Formula & Space group & Theory & Result \\
\hline
orthorhombic LaTaO4 & - & DFT-PBE & unit cell volume (Z = 4) 337.1 Å³ \\
rhombohedral Al1 Cs2 F6 Li1 & #166 & DFT-r2SCAN & cell volume (hexagonal axes, Z = 6) 939.0 Å³ \\
cubic Ba2 O6 Ti1 Zr1 & #225 & SevenNet-0 (machine-learned potential) & cell volume (40 atoms) 567.6 Å³; volume per atom 14.19 Å³ \\
orthorhombic O5 P2 & #31 & r2SCAN+rVV10 & unit cell volume (14 atoms) 193.1 Å³ \\
alpha-HgI2 & P42/nmc & r2SCAN+D3(BJ) & volume of the unit cell 245.6 Å³; number of formula units Z 2 \\
Ru2PtGa3 & P4/mmm & DFT-r2SCAN & volume of the unit cell (6 atoms) 83.24 Å³ \\
triclinic Li5 O30 Te7 V3 & #1 & r2SCAN+U & volume of the conventional unit cell 536.0 Å³; number of formula units Z 1; volume per atom 11.91 Å³ \\
trigonal F3 K2 O3 Tc1 & #156 & r2SCAN+rVV10 & conventional cell volume (9 atoms) 128.0 Å³ \\